r2SCAN run on Bi5 Ga1 Pd4 (C2/m, monoclinic) finished: ΔE_hull = 80 meV atom⁻¹, atomization energy per atom = 3.31 eV per atom, density of states at the Fermi energy = 0.39 per eV per atom, Sommerfeld constant without mass enhancement = 9.2 mJ/(mol K²), volumetric mass density = 10.69 g/cc, heat of formation with spin-orbit effects included = -0.209 eV per atom
r2SCAN run on Au7 Ga2 (P6̄2m, hexagonal) finished: ΔE_hull = 27 meV atom⁻¹, atomization energy per atom = 3.37 eV per atom, density of states at the Fermi energy = 0.23 per eV per atom, Sommerfeld constant without mass enhancement = 4.95 mJ/(mol K²), volumetric mass density = 16.32 g/cc, heat of formation with spin-orbit effects included = -0.080 eV per atom
r2SCAN run on Au7 Ca3 Pd2 (R3̄m, rhombohedral) finished: ΔE_hull = 42 meV atom⁻¹, atomization energy per atom = 3.80 eV per atom, density of states at the Fermi energy = 0.33 per eV per atom, Sommerfeld constant without mass enhancement = 9.4 mJ/(mol K²), volumetric mass density = 11.68 g/cc, heat of formation with spin-orbit effects included = -0.621 eV per atom
r²SCAN+rVV10 run on Tl3In2Br6 (C2/m) finished: ΔE_hull = 51 meV atom⁻¹, atomization energy per atom = 2.80 eV per atom, density of states at the Fermi energy = 0.10 per eV per atom, Sommerfeld constant without mass enhancement = 2.5 mJ/(mol K²), volumetric mass density = 6.15 g/cc, heat of formation with spin-orbit effects included = -0.816 eV per atom